DFT results

With r2SCAN, we obtain for CaCoO(AsO4) (P-1) a total magnetic moment per formula unit of 0.00 μB. With WC, we obtain for cubic SRO a total magnetic moment of 1.54 μB per formula unit. With PBEsol, we obtain for PuSn3 (Pm-3m) (remark: not the ground state) a total magnetic moment of 5.43 μB/formula unit. Calculations on Cd10TiGe4S20 (I-4) with HSE06+D3 yield a magnetic moment of 0.00 μB per formula unit. Calculations on MoIr2 (Pmmn) with r2SCAN yield a net magnetic moment of 0.00 μB per formula unit. Calculations on W3Mn3C (Fd-3m) with PBE yield a total spin moment of 1.18 μB per formula unit. With r²SCAN+rVV10, we obtain for cobalt arsenide (P6_3/mmc) (remark: the magnetic order is undecided) a net magnetic moment of 0.00 μB/formula unit. Calculations on Ca4FeAl5Si6O24(OH)2 (Pm) with r²SCAN+U yield a total spin moment per formula unit of 0.00 μB.